Compound; Symmetry; System; Method; Maximum first-shell bond length around silver [Å]; εzz (z normal to the (100) plane) [%]
MnAu6Ag2; C2/m; biaxially strained by +1.2% in the (100) plane; r²SCAN; 2.992; -1.352